First-principles data

| Compound | Symmetry | Case | Theory | Result |
|---|---|---|---|---|
| low quartz (SiO2) | - | H–O defect pair (H_i–O_i) | r2SCAN | (1+/0) level relative to the valence band maximum 1.23 eV; acceptor ionization energy (0/1−) 2.01 eV |
| AlTaO4 (aluminum tantalum oxide) | Pbcn, #60 | vacancy on the Al sublattice | r2SCAN with HSE06 band edges | (3+/0) level relative to the valence band maximum 0.86 eV; (3+/0) level's depth below the conduction band minimum 4.10 eV |